Calculations on a film of BaZrO3 (110) [Pm-3m] on InGaAs2 (100) [P-4m2] [zincblende (110)] with r²SCAN+rVV10 with HSE06 band edges yield a band offset VBM(BaZrO3) − VBM(InGaAs2) of -3.36 eV and a band offset CBM(BaZrO3) − CBM(InGaAs2) of 0.760 eV.